Computed values

| Crystal | Symmetry | Case | Theory | Remark | Result |
|---|---|---|---|---|---|
| orthorhombic Ga2Fe5Si | Pmmn | - | DFT (r2SCAN) | - | volume 12 Å3/atom |
| monoclinic ordered Mg0.75Hg0.25S0.75Se0.25 | Cm | - | DFT (PBEsol) | - | average electron effective mass 0.18 m₀ |
| cubic Pd3CaO4 | Pm-3n | - | DFT (r2SCAN) | - | abs. cross section per particle volume (small sphere in water, 400–700 nm) 18 μm²/μm³; abs. cross section per particle volume (small sphere in water, 700–1350 nm) 4.8 μm²/μm³ |
| monoclinic PS3 | C2 | - | TASK | - | calculated difference between the minimum direct gap and the fundamental gap with the TASK functional 0.02 eV |
| cubic Ir2ZnSe4 | Fd-3m | p-type conduction | r2SCAN+SOC | The undoped crystal's own electrons and holes change the coefficient by 10 μV/K or more up to 10¹⁸ per cm³ at 600 K and up to 10¹⁹ at 900 K, and the second set's often at heavier doping and lower temperature too. Those values, of which some even have their sign reversed, hang on the gap, and on giving electrons and holes the same relaxation time. r2SCAN usually makes a gap too narrow. HSE06 gives these bands a gap of 1.59 eV | Seebeck coefficient at 600 K and a carrier concentration of 1e+18 cm⁻³ 765 uV/K; Seebeck coefficient at 600 K and a carrier concentration of 1e+19 cm⁻³ 590 uV/K; Seebeck coefficient at 600 K and a carrier concentration of 1e+20 cm⁻³ 392 uV/K; Seebeck coefficient at 600 K and a carrier concentration of 1e+21 cm⁻³ 194 uV/K |
| orthorhombic PdSr | Cmcm | - | DFT (r2SCAN) | - | electric field gradient (EFG) Vzz at strontium nuclei -2.24 ×10²¹ V/m²; EFG asymmetry parameter η at the Sr site 0.26; absolute value of eQV_zz/h at the strontium nucleus 16.6 MHz; frequency of the uppermost Sr NQR line 2.74 MHz |
| orthorhombic Pt2NbTi | Cmmm | - | DFT (r2SCAN) | - | shear modulus G 108 GPa; Young's modulus (Y) 279 GPa; Poisson's ratio (μ) 0.29; crystal density 14 g/cm³; bulk modulus B 226 GPa; universal anisotropy index A^U 0.92 |
| orthorhombic Al5Zn | Cmmm | - | DFT (r2SCAN) | - | shear modulus G 44.3 GPa; Young's modulus (Y) 114 GPa; Poisson's ratio (μ) 0.29; crystal density 3.52 g/cm³; bulk modulus B 90.9 GPa; universal anisotropy index A^U 0.02 |
| tetragonal Cu4HfSc5 | P4/mmm | niobium-for-hafnium substitution (NbHf), sublattice concentration 1/4 | DFT (r2SCAN) | - | electronic density of states near the Fermi level (within about 0.4 eV) 0.823 states/eV per atom |
| Sr4VMoO8 | C2/m | - | hybrid DFT (HSE06) | - | largest absolute integrated magnetization in any V atomic sphere 1.35 μ_B; largest absolute integrated magnetization in any Mo atomic sphere 0.52 μ_B |
| LaIr2/β-Ga2O3(100) | - | - | r2SCAN with HSE06 band edges | this method failed its lab check | electron barrier height 0.04 eV; hole barrier height 4.15 eV |
| cubic SrNa10Si12 | I-43m | - | r2SCAN shifted to the HSE06 gap | - | direct absorption coefficient at 589 nm 25 per μm; ideal solar cell efficiency for a 0.5 μm thick absorber with direct absorption only 27.9 % |
| NASICON-type KZr2As3O12 | - | - | DFT (r2SCAN) | - | average Bader charge of K 0.90 e; average Bader charge of Zr 2.80 e; average Bader charge of As 2.93 e; average Bader charge of O -1.27 e |
| cubic ZnPdScY | F-43m | - | DFT (r2SCAN) | - | bare intraband plasma frequency ħω_p 4.69 eV; ħω of the lowest plasmon 12.11 eV; −Re(ε)/Im(ε) at a wavelength of 633 nm 0.62; solar absorptance at zero transmittance 40 %; daylight transmittance of a 10 nm film 53 %; average imaginary part of the interband relative permittivity (800–2500 nm) 24 |
| monoclinic Sn3Se2S2 | C2/m | - | r2SCAN+rVV10 | - | elastic modulus c44 1.5 GPa; elastic modulus c55 6.0 GPa; elastic modulus c66 21.8 GPa; elastic modulus c15 0.2 GPa; elastic modulus c25 0.0 GPa; elastic modulus c35 -0.7 GPa |
| hexagonal Hf2BAs | P6_3/mmc | - | DFT (r2SCAN) | - | volume 17 Å3/atom |
| hexagonal Sn3Co2Ti3 | P-62m | - | DFT (r2SCAN) | - | electron occupation of the 3d subshell per titanium atom 3.0; occupied Ti 3d band centre relative to EF -2.06 eV; electron occupation of the 3d subshell per cobalt atom 7.8; occupied Co 3d band centre relative to EF -2.32 eV; electron occupation of the 5s subshell per tin atom 1.4; occupied Sn 5s band centre relative to EF -8.33 eV |
| trigonal YLaO3 | P-3m1 | - | AM05 | - | calculated lowest direct bandgap 3.967 eV |
| monoclinic ordered Hf0.5Zr0.25Ti0.25O2 | C2/m | - | TASK | doubtful | average electron effective mass 1.23 m₀ |
| Ta(110) deposited on BaO(001) | - | - | r2SCAN+rVV10 | this method failed a lab check: a work of adhesion's change between two substrates | separation work 1.52 J/m^2; min(W_sep, 2γ_metal) 1.52 J/m^2; equilibrium wetting angle θeq 118 deg |
| trigonal SrTlIO6 | P-31c | - | DFT (r2SCAN) | - | volume 15 Å3/atom |
| monoclinic GaRu4Y4 | C2/m | - | DFT (PBEsol) | - | lowest zone-center optical phonon frequency (negative if imaginary) 69.79 1/cm |
| MnCuZn6 | P4/mmm | -1% biaxial strain in the (001) plane | DFT (PBEsol) | doubtful: it relaxed to a cell whose proportions differ from the given one's by over 8% | volume 13 Å3/atom |
| tetragonal In11Te16 | P-4m2 | - | r2SCAN+rVV10 | - | total DOS at the Fermi energy calculated with SOC 0.16 per eV per atom |
| rhombohedral HoCsS2 | R-3m | at 600 kelvin | r2SCAN+rVV10 | - | a-axis κph within one 100 nm crystallite 1.7 W/(m·K); phonon thermal conductivity in the b direction inside one 100 nm grain 1.7 W/(m·K); single-grain lattice thermal conductivity κl (c axis, 100 nm grain) 1.0 W/(m·K) |
| monoclinic Ta2Cu2Se5 | P2_1/m | - | r2SCAN+rVV10 | - | crystal density 8.06 g/cm³; energy above the convex hull of competing phases 52 meV per atom; cohesive energy Ec 4.94 eV per atom; density of states at the Fermi level 0.24 per eV per atom |
| monoclinic CdCu2GeTe3S | Cm | - | r2SCAN+rVV10 | - | elastic modulus c11 96.4 GPa; elastic modulus c12 31.4 GPa; elastic modulus c13 50.3 GPa; elastic modulus c22 100 GPa; elastic modulus c23 48.8 GPa; elastic modulus c33 76.3 GPa |
| NbAu4 | I4/m | - | WC | - | calculated energy band gap 0.0 eV |
| tetragonal YLiS2 | I4_1/amd | - | DFT (PBEsol) | - | volume 20 Å3/atom |
| monoclinic PuULa2N6 | P2_1/c | - | DFT (r2SCAN) | - | magnetization M 0.2 μB/atom |
| orthorhombic Si2N2O | Cmc2_1 | silicon vacancy (VSi) | DFT (r2SCAN) | the host may rearrange around v_Si(-2); v_Si can rearrange into a lower defect | (0/2-) transition level above the valence band 1.94 eV |
| rhombohedral BiCaO3 | R3 | - | DFT (r2SCAN) | - | bulk elastic modulus 104 GPa |